crystal  symmetry  method  result
hexagonal Sn2Ga3PdLi3  P-62m, no. 189  DFT (r2SCAN)  unit cell volume 159.3 Å³; number of formula units Z 1; volume per atom 17.70 Å³
rhombohedral Al4NiPt3  R3, no. 146  vdW-DF2  unit cell volume (hexagonal axes) 372.1 Å³; number of formula units Z 3
rhombohedral GaTa2C  R-3m, no. 166  SevenNet-0 (machine-learned potential)  unit cell volume (hexagonal axes, 12 atoms) 174.7 Å³
cubic Lu2O3  -  B3LYP  unit cell volume 1149 Å³; number of atoms in the cell 80; volume per atom 14.36 Å³
monoclinic V2ZnCuO6  C2, no. 5  r2SCAN+U  unit cell volume (Z = 8) 967.2 Å³
hexagonal ZnAgZr  P-6m2, no. 187  SevenNet-0 (machine-learned potential)  unit cell volume (3 atoms) 55.88 Å³
orthorhombic GaIn2AlSe4  I222, no. 23  DFT (PBEsol)  unit cell volume (16 atoms) 388.7 Å³
rhombohedral SnPd4Ag  R3, no. 146  PET-MAD-S 1.6 (machine-learned potential)  unit cell volume (hexagonal axes) 291.7 Å³; number of atoms in the cell 18
Pt6GeSb  I4mm  PET-OMAD-S (machine-learned potential)  unit cell volume (Z = 2) 252.9 Å³
monoclinic AgAuPt7Pd2  Cm, no. 8  DFT (r2SCAN)  unit cell volume (Z = 2) 342.8 Å³
orthorhombic TiHf2Sc6Mg3  Cmmm, no. 65  DFT (r2SCAN)  unit cell volume 551.3 Å³; number of formula units Z 2
K3GaBi2  Ibam  r2SCAN+rVV10  unit cell volume 947.0 Å³; number of formula units Z 4; volume per atom 39.46 Å³